When tellurantimony (Sb2Te3) is calculated with MACE-MPA-0 (a learned potential that was trained on PBE), at its own relaxed structure and not DFT's, the volume of the conventional unit cell (hexagonal axes, 15 atoms) is 512.1 Å³ and the volume per atom is 34.14 Å³. We ran r²SCAN on Ti4Ta2C3Sb3 in C2/c and found that its volume of the conventional unit cell (Z = 4) is 730.6 Å³. We ran r2SCAN+rVV10 on CrMnAsF in Pmmn and found that its volume of the conventional unit cell (24 atoms) is 343.0 Å³ and its volume per atom is 14.29 Å³. When Au2ZnSiS4 in I-4 is calculated with GGA-PBEsol, the volume of the conventional unit cell (16 atoms) is 318.6 Å³. When YBiCo2Se5 in Pm is calculated with r2SCAN+rVV10, the volume of the conventional unit cell is 216.2 Å³, the number of atoms in the cell is 9 and the volume per atom is 24.02 Å³. We ran PET-OMAD-S+D3(BJ) (machine-learned potential) on SbSe2 in C2/m and found that its volume of the conventional unit cell is 582.3 Å³, its number of formula units Z is 8 and its volume per atom is 24.26 Å³. When NaAgLiRhH6 in F-43m is calculated with r2SCAN+D3(BJ)-ATM, the volume of the conventional unit cell (Z = 4) is 348.7 Å³ and the volume per atom is 8.717 Å³. When CuInO2 in P3m1 is calculated with SevenNet-0 (machine-learned potential), the volume of the conventional unit cell is 56.92 Å³ and the number of formula units Z is 1. We ran MACE-MPA-0 (machine-learned potential) on LaNiBN in P4/nmm and found that its volume of the conventional unit cell is 105.5 Å³ and its number of formula units Z is 2. When C14H12Br2O2 in C2/c is calculated with r2SCAN+rVV10, the volume of the conventional unit cell is 1292 Å³, the number of formula units Z is 4 and the volume per atom is 10.77 Å³. When Ti4Cu15O in P-3 is calculated with r²SCAN, the volume of the conventional unit cell is 487.6 Å³ and the number of formula units Z is 2. We ran r²SCAN on SnS8F2 in P1 and found that its volume of the conventional unit cell (Z = 1) is 275.6 Å³. We ran vdW-DF-C09 on Pt3Ti2CuAl6 in Cmmm and found that its volume of the conventional unit cell (Z = 2) is 352.9 Å³. We ran DFT-LDA on B27 TiSi and found that its volume of the conventional unit cell is 113.7 Å³ and its number of atoms in the cell is 8. We ran r²SCAN on K2PbSnF6 in P4/mmm and found that its volume of the conventional unit cell (Z = 1) is 210.8 Å³ and its volume per atom is 21.08 Å³. We ran HSE on AlB in R3m and found that its volume of the conventional unit cell (hexagonal axes, Z = 6) is 133.7 Å³. We ran HSEsol on Mn2Ta2CSi2 in I4/mmm (remark: doubtful) and found that its volume of the conventional unit cell (14 atoms) is 175.8 Å³. When Cd2Zn3S2Te3 in R3m is calculated with MACE-MPA-0 (machine-learned potential), the volume of the conventional unit cell (hexagonal axes) is 857.7 Å³ and the number of formula units Z is 3. We ran r2SCAN+rVV10 on NaSbSe2 in Cc and found that its volume of the conventional unit cell (16 atoms) is 435.0 Å³ and its volume per atom is 27.19 Å³. We ran r²SCAN on ZrScTi2Ni8Al4 in I4/mmm and found that its volume of the conventional unit cell is 421.6 Å³ and its number of atoms in the cell is 32. We ran r2SCAN+D3(BJ)-ATM on Sr2CuInO3S in P4/nmm and found that its volume of the conventional unit cell (Z = 2) is 256.8 Å³. We ran r²SCAN on K2BeO2 in P2_1/c and found that its volume of the conventional unit cell (20 atoms) is 317.8 Å³. We ran r2SCAN+U on CaNi4O8 in R-3m and found that its volume of the conventional unit cell (hexagonal axes, Z = 3) is 464.9 Å³. We ran r²SCAN on MgSn5Se6 in C2/m and found that its volume of the conventional unit cell (Z = 2) is 636.2 Å³.